TbPtGa (Pnma, orthorhombic) was studied in r²SCAN, where its ω_p equals 4.04 eV, its root mean square (RMS) electron velocity on the Fermi surface equals 4.89 ×10⁵ m/s, its λ × ρ_0 equals 15.7 ×10⁻¹⁶ Ω m², its smallest intraband plasma frequency equals 3.36 eV, its Drude plasma energy (maximum over directions) equals 4.38 eV and its ρλ along the most favorable axis equals 13.0 ×10⁻¹⁶ Ω m². V2PdPt (Cmmm, orthorhombic) was studied in r²SCAN, where its ω_p equals 4.13 eV, its root mean square (RMS) electron velocity on the Fermi surface equals 3.17 ×10⁵ m/s, its λ × ρ_0 equals 10.1 ×10⁻¹⁶ Ω m², its smallest intraband plasma frequency equals 3.44 eV, its Drude plasma energy (maximum over directions) equals 4.96 eV and its ρλ along the most favorable axis equals 7.81 ×10⁻¹⁶ Ω m².